DFT results

compound	symmetry	method	result
HfVTe4	P2/m	r2SCAN+rVV10	layer thickness between outermost nuclei 3.57 Å; layer spacing in the crystal 6.64 Å; shortest contact between layers 3.87 Å
SbP5	Cm	r2SCAN+rVV10	layer thickness between outermost nuclei 2.79 Å; layer spacing in the crystal 5.51 Å; shortest contact between layers 3.44 Å
AuAlTe2	Cc	r2SCAN+rVV10	layer thickness between outermost nuclei 3.58 Å; layer spacing in the crystal 5.89 Å; shortest contact between layers 3.92 Å
Ba2RhPt	R3m	r2SCAN+rVV10	layer thickness between outermost nuclei 4.02 Å; layer strain when freed 0.2 %; layer spacing in the crystal 8.44 Å; shortest contact between layers 5.10 Å